chalcopyrite CuInTe2, Cu–In exchange defect, charge: 0 by r²SCAN+rVV10 → energy cost of swapping two nearby atoms 0.72 eV